Formula, Symmetry, Case, Functional, Result
orthorhombic Ni₂PtS₄, Imma, -, r²SCAN, B0 102 GPa
orthorhombic TaCrSi, Pnma, -, r²SCAN, shortest Cr–Si bond length 2.42 Å; shortest Ta–Si bond length 2.61 Å
triclinic Y₄Zr₃O₁₂ (011̄), P1̄, "top layer O, then O, O, O and O, from the bulk band edges", r²SCAN, VBM depth below vacuum 6.5 eV
In6TeO12, R-3, "(21-34) surface, ending in O over In6TeO10, from the bulk band edges", HSE06, VBM depth below vacuum 7.6 eV
HfZrMnRh, P4mm, "(001) surface, ending in Rh over Hf", r²SCAN, WF 3.9 eV
rhombohedral InZr₃S₆, R3̄, -, r2SCAN+rVV10, density 3.70 g cm⁻³; energy above the lowest-energy combination of other phases 38 meV atom⁻¹; cohesive energy per atom 5.49 eV per atom; DOS at EF 0.31 per eV per atom
trigonal HgAsSb, P3m1, -, HSE06, calculated band gap Eg 0.0 eV
monoclinic Mg₂Pt₃Zn₄, C2/m, -, r²SCAN, "width of the photon-energy range with hyperbolic dispersion 0.00 eV; mean ε2 over 800–2500 nm (interband only, no Drude term) 28"
LiNbO3-type zinc metagermanate, -, electrons, r2SCAN + SOC, Seebeck coefficient α for a doping density of 1e+18/cm³ at 900 K -464 μV K⁻¹; Seebeck coefficient α for a doping density of 1e+19/cm³ at 900 K -270 μV K⁻¹; Seebeck coefficient α for a doping density of 1e+20/cm³ at 900 K -106 μV K⁻¹
tetragonal Mg₃LaSc₂, P4/mmm, -, WC, D(E) averaged from about 0.2 eV below to about 0.2 eV above EF 1.141 states/eV per atom
orthorhombic Y₂PtZn₃, Pmm2, "neutral Zn vacancy (next to 3 Zn), simulation box of 24 atoms", GGA-PBEsol, D(E) averaged from about 0.4 eV below to about 0.4 eV above EF 0.671 states/eV per atom
HfNb8B12, Immm, -, r²SCAN, L* value 77; a* value 0.00; b* value 3; C*ab 3
EuNb2O6, Pnma, -, r²SCAN, ΔE_hull 0.0 meV atom⁻¹; cohesive energy per atom 6.70 eV per atom; density 6.20 g cm⁻³
orthorhombic YLuO₃, Pnma, -, r²SCAN, calculated min. direct gap 4.962 eV
hexagonal WRh₃, P6₃/mmc, "W-site Ca, sublattice concentration 1/6", r²SCAN, unit cell dimension a 5.480 Å; lattice parameter c 4.390 Å; average bond length at the dopant site (12 nearest neighbors) 2.789 Å; relative change in volume per atom 1.657 %
tetragonal MgZn₂F₆ (001), P4₂/mnm, "top layer ZnF₂, then MgF₂, from the bulk band edges", HSE06, conduction band minimum below the vacuum level 2.0 eV